First-principles data

F9 Ir2 Ni1 in P321, no. 150 was studied in r2SCAN (remark: the magnetic order is undecided), where its net magnetic moment equals 3.0 μB per formula unit.

VS3 in P1 was studied in r2SCAN, where its magnetic moment per formula unit equals 0.00 μB.

Within HSE06, Al2 Fe3 Ti1 in P4/mmm, no. 123 (remark: another spin order may be lower) is found to have a total magnetic moment of 2.46 μB/formula unit.

Within r2SCAN, LiCePd2As2 in P-3m1 is found to have a total spin moment per formula unit of 0.00 μB.

Within r2SCAN, Ag1 Ca2 Cu1 Ni1 O2 S2 in I-4m2, no. 119 (remark: another spin order may be lower) is found to have a magnetic moment of 1.35 μB/formula unit.

Within r2SCAN, O5 Ti3 in C2/m, no. 12 is found to have a magnetic moment per formula unit of 0.00 μB.

Bi1 O4 P1 in P21/m, no. 11 was studied in r2SCAN+D4, where its M_tot equals 0.00 μB per formula unit.

Within PBE+U, Mg3Tm in Pm-3m (remark: other calculations of this phase find no net moment) is found to have a magnetic moment of 1.06 μB per formula unit.